Computed values

Ga7P2N2Sb3 (R3m) was studied in r2SCAN, where its unit-cell volume (hexagonal axes, 42 atoms) equals 883.4 Å³.
AlHf$_{2}$N$_{3}$ (Immm, #71) was studied in BEEF-vdW, where its unit-cell volume (Z = 2) equals 129.5 Å³.
Within PET-OMAD-S (machine-learned potential), InPt$_{9}$Hf$_{2}$ (P4/mmm, #123) is found to have a unit-cell volume of 189.8 Å³ and a number of atoms in the cell of 12.
Within PET-OMat-S (machine-learned potential), NbTaP$_{2}$ (Pc, #7) is found to have a unit-cell volume of 128.3 Å³ and a number of formula units Z of 2.
Within MACE-MPA-0+D3(BJ) (machine-learned potential), Sn2LaTaO6 (R-3) is found to have a unit-cell volume (hexagonal axes, Z = 3) of 465.7 Å³.
SiSSe (Pm, #6) was studied in r2SCAN+D3(BJ), where its unit-cell volume (6 atoms) equals 137.5 Å³ and its volume per atom equals 22.91 Å³.
Mo$_{12}$Mg$_{11}$O$_{48}$ (P$\bar{1}$, #2) was studied in r2SCAN+U, where its unit-cell volume equals 949.3 Å³ and its number of atoms in the cell equals 71.
Within PBEsol, FeB-type LaSi (Pnma) is found to have a unit-cell volume of 198.3 Å³ and a number of formula units Z of 4.
Fe$_{3}$TiZr$_{2}$ (R$\bar{3}$m, #166) was studied in PBEsol, where its unit-cell volume (hexagonal axes, Z = 3) equals 263.5 Å³.
Within r2SCAN, HfGeAs (P4/nmm, #129) is found to have a unit-cell volume of 110.8 Å³ and a number of atoms in the cell of 6.
indium hydroxide (R$\bar{3}$, #148) was studied in MS2, where its unit-cell volume (hexagonal axes, Z = 12) equals 771.1 Å³ and its volume per atom equals 9.180 Å³.
InCo$_{3}$Ge$_{2}$ (P6/mmm, #191) was studied in r2SCAN, where its unit-cell volume equals 87.96 Å³, its number of atoms in the cell equals 6 and its volume per atom equals 14.66 Å³.
Within r2SCAN, GaFeMnMo (P$\bar{4}$3m, #215) (remark: doubtful: a missing or small moment may come from starting with too little spin, or none) is found to have a unit-cell volume of 196.7 Å³, a number of atoms in the cell of 16 and a volume per atom of 12.30 Å³.
Ga2Ge2O7 (Fd-3m) was studied in HSE06, where its unit-cell volume (Z = 8) equals 835.8 Å³ and its volume per atom equals 9.497 Å³.
CoPbNaH$_{6}$ (Cm, #8) was studied in r2SCAN, where its unit-cell volume (Z = 2) equals 188.6 Å³ and its volume per atom equals 10.48 Å³.
ZnMg$_{2}$Y$_{3}$ (P4/mmm, #123) was studied in r2SCAN, where its unit-cell volume (6 atoms) equals 155.7 Å³.